{"formula": "NbO(AsO4)", "sg": "P4/n", "xc": "r²SCAN", "unit-cell volume (Z = 2) [Å³]": 176.3, "volume per atom [Å³]": 12.59}
{"formula": "NbSn3S2Se6", "sg": "P3m1", "xc": "r2SCAN+rVV10", "cell volume [Å³]": 294.6, "number of formula units Z": 1, "volume per atom [Å³]": 24.55}
{"formula": "RbInPo2", "sg": "I4/mcm", "xc": "r2SCAN+rVV10", "conventional cell volume [Å³]": 610.2, "number of atoms in the cell": 16, "volume per atom [Å³]": 38.14}
{"formula": "LiMgPtSb", "sg": "F-43m", "xc": "LAK", "cell volume V [Å³]": 276.8, "number of formula units Z": 4}